Calculated properties

r2SCAN meta-GGA gives 4H-SiC (0001̄) contacted by ErAu an interface energy E_int of 1.34 J/m².
r2SCAN meta-GGA gives MgCu2 on InAlAs2(001) an interface energy E_int of 0.40 J/m².
r2SCAN meta-GGA predicts that SiGe (001) contacted by Hf₂Cu has an interface energy E_int of -0.29 J/m².
r2SCAN meta-GGA predicts that 3C-SiC (001) contacted by Nb₃Ge has an interface energy E_int of 1.85 J/m².